According to r2SCAN, NbCaGe (space group P4/nmm) has an average Bader volume of Ca of 14.9 Å^3, an average Bader volume of Nb of 18.8 Å^3 and an average Bader volume of Ge of 32.6 Å^3.